First-principles data

crystal; space group; case; theory; remark; result
Y3RuGa; Fmmm; -; r²SCAN; -; average interband ε₂ between 800 and 2500 nm 37
Hf2ZrAu6; C2/m; -; r²SCAN; -; "plasma energy ħω_p 3.24 eV; Fermi-surface rms average of vF 3.77 ×10⁵ m/s; ρ0λ product 19.1 ×10⁻¹⁶ Ω m²; ωp,min 2.88 eV; ωp,max 3.77 eV; resistivity–mean free path product along the best axis 13.7 ×10⁻¹⁶ Ω m²"
BaGaAsO; P6_3mc; 600 K; r²SCAN; -; "size of cubic forces relative to harmonic forces in per cent for classical thermal motion 29; percent 4-phonon contribution to τ⁻¹ of heat-carrying phonons 14; off-diagonal contribution to lattice thermal conductivity in percent 3"
amorphous Zn62In20Ga13Sn5 oxide; -; -; r²SCAN; a learned potential made the glass; total dielectric constant (electronic + ionic) 14.645
Ba2AgSbO6; I4/m; -; r²SCAN; -; "shear modulus μ 43.3 GPa; E 115 GPa; Poisson's ratio ν 0.33; density 6.83 g/cc; bulk modulus B 108 GPa; universal anisotropic index 1.6"
tetragonal yttrium orthotantalate; I4_1/a; tungsten on the tantalum site; DD-RSH-CAM; -; "(+1/0) charge transition level above the VBM 4.53 eV; (+1/0) charge transition level below the CBM 2.83 eV; (0/-1) charge transition level above the VBM 5.25 eV; (0/-1) charge transition level below the CBM 2.12 eV"
LiSrRhH6; F-43m; -; r²SCAN; -; "average Bader volume of Li 4.5 Å³; average Bader volume of Sr 17.6 Å³; average Bader volume of Rh 18.2 Å³; average Bader volume of H 9.5 Å³"
Li2CuI4; P-42m; -; r2SCAN+rVV10; -; "calculated direct band gap 0.55 eV; calculated Eg^SOC 0.26 eV"
Se5S3; P1; -; LDA; doubtful: it relaxed to a cell whose proportions differ from the given one's by over 8%; formation energy 0.05 eV per atom
ordered Ba0.8Sr0.2Au; P4/mmm; -; r²SCAN; -; "unscreened Drude plasma energy 4.66 eV; smallest principal value of unscreened ħω_p 4.34 eV; lowest bulk plasmon energy 9.17 eV; −Re(ε)/Im(ε) at a wavelength of 633 nm 0.43; solar absorptance αs (opaque) 45 %; luminous transmittance T_lum for a 10 nm thin film 57 %"
Pb3Hg3S4Se2; P3m1; -; HSE06; -; formation energy -0.32 eV per atom
V4Cr5Al; P4/mmm; -; r²SCAN; -; "ε′(633 nm) 17; imaginary dielectric function ε2(633 nm) 20"